First-principles data

[HSE06 hybrid DFT] melt-quenched amorphous Si0.4286N0.5714, Cl in an interstitial position (Cl_i), mean over sites, Fermi level at the valence band's top, against Cl2 molecules (remark: this method failed its lab check in oxides; a learned potential made the glass): formation energy (charge +1) = 0.18 eV, formation energy (charge 0) = 1.59 eV, formation energy (charge -1) = 2.58 eV
[r2SCAN meta-GGA] melt-quenched amorphous Hf18.18La18.18O63.64, substitutional S impurity at the O site (SO), mean over sites, Fermi level at the valence band's top, against orthorhombic S8 and O2 molecules (remark: the same calculation in HSE06 failed its lab check; a learned potential made the glass): formation energy (charge +2) = 0.65 eV, formation energy (charge +1) = 2.51 eV, formation energy (charge 0) = 3.19 eV, formation energy (charge -1) = 7.10 eV
[r2SCAN meta-GGA] melt-quenched amorphous Hf16.67O66.67Si16.67, Hf-on-Si antisite (HfSi), mean over sites, Fermi level at the valence band's top, against hcp Hf and Si (remark: the same calculation in HSE06 failed its lab check; a learned potential made the glass): formation energy (charge +1) = -0.66 eV, formation energy (charge 0) = -0.67 eV, formation energy (charge -1) = 3.71 eV
[r2SCAN meta-GGA] amorphous Al2O3, Ca on Al's site, mean over sites, Fermi level at the valence band's top, against fcc Ca and fcc Al (remark: the same calculation in HSE06 failed its lab check; a learned potential made the glass): formation energy (charge 0) = 3.34 eV, formation energy (charge -1) = 3.86 eV